1T-SnSe2 (P-3m1), temperature: 300, bands: hse06, doping: 19 by Boltzmann transport at a constant relaxation time (r2SCAN's bands fitted to HSE06's, with spin-orbit coupling) → Seebeck coefficient at 300 K and a hole concentration of 10¹⁹ cm⁻³ in the constant relaxation time approximation 402 uV/K, hole inertial (conductivity) effective mass at 300 K for p = 10¹⁹ cm⁻³ 0.63 m_0, Fermi surface complexity factor at a hole concentration of 10¹⁹ cm⁻³ and 300 K 6.8, power factor S²σ at optimal hole doping at 300 K for a relaxation time of 10 fs 18.4 μW/(cm K²), peak thermoelectric power factor (PF) for holes along the most favourable axis at 300 K with a constant relaxation time of 10 fs 36.5 μW/(cm K²), p-type power factor anisotropy at 300 K (best-axis peak over worst-axis value at the same doping) 3.9